Calculated properties

Crystal; Symmetry; Method; Result
Au3LuO6; P3121, no. 152; r2SCAN; "cell volume 412.8 Å³; number of atoms in the cell 30"
NbTaZn; Cmme, no. 67; r2SCAN; conventional cell volume (Z = 4) 202.2 Å³
TiOI; Pmmn; rev-vdW-DF2; "volume of the conventional unit cell 124.3 Å³; number of formula units Z 2"
Ba2Eu2InGa3Al4; I4mm; PET-OMat-S (machine-learned potential); cell volume (24 atoms) 660.1 Å³
TlCrF3; Pm-3m; r2SCAN; "conventional cell volume 73.55 Å³; number of formula units Z 1"
C3Sb2Ta5; R-3m, no. 166; HSE06; "volume of the unit cell (hexagonal axes) 438.9 Å³; number of formula units Z 3"
F3HgSr; R3c, no. 161; r2SCAN; volume of the unit cell (hexagonal axes, Z = 6) 564.1 Å³
potassium tetrafluoridobromate(III) (KBrF4); I4/mcm, no. 140; PBEsol; "unit cell volume 423.2 Å³; number of atoms in the cell 24; volume per atom 17.63 Å³"
Gd2LuNi9; R-3m, no. 166; r2SCAN; "cell volume V (hexagonal axes) 505.4 Å³; number of formula units Z 3; volume per atom 14.04 Å³"
zinc monosulfide (ZnS); P63mc, no. 186; MACE-MPA-0 (machine-learned potential); "volume of the conventional unit cell 566.1 Å³; number of atoms in the cell 28"
Ba5Se4; I4/m, no. 87; r2SCAN+rVV10; "unit cell volume 714.8 Å³; number of formula units Z 2"
CdPb3O4; P4mm; PBE+D3(BJ); cell volume (Z = 1) 152.3 Å³
AgBTe2; I-42d, no. 122; r2SCAN; "cell volume 388.5 Å³; number of formula units Z 4"
Au2BaS2; I41/amd, no. 141; PBE; "cell volume (Z = 4) 555.2 Å³; volume per atom 27.76 Å³"
Hf2MoPd; P4/mmm, no. 123; r2SCAN; "cell volume 72.24 Å³; number of formula units Z 1"
Ge2LaPd2; I4/mmm, no. 139; MACE-MPA-0 (machine-learned potential); "volume of the unit cell 197.3 Å³; number of atoms in the cell 10; volume per atom 19.73 Å³"
CsHgSe3Y; Cmcm, no. 63; B3LYP; conventional cell volume (Z = 4) 824.6 Å³
K2MgSn; P21/m, no. 11; r2SCAN; "volume of the conventional unit cell 297.2 Å³; number of atoms in the cell 8"
Al2GaV3Zn6; C2/m, no. 12; r2SCAN; "unit cell volume 329.2 Å³; number of formula units Z 2; volume per atom 13.72 Å³"
AgLiMoO4; I-4, no. 82; PBEsol; "conventional cell volume 215.9 Å³; number of formula units Z 2"
FeMn3Ni6; Cm, no. 8; r2SCAN; volume of the unit cell (Z = 2) 228.8 Å³
KCuVN2; P-4m2; PET-OMat-S (machine-learned potential); volume of the conventional unit cell (5 atoms) 77.80 Å³
sulvanite Cu3NbTe4; P-43m, no. 215; r2SCAN; cell volume V (Z = 1) 212.0 Å³
O8SnTi3; Immm, no. 71; LDA+U; "unit cell volume (24 atoms) 259.8 Å³; volume per atom 10.83 Å³"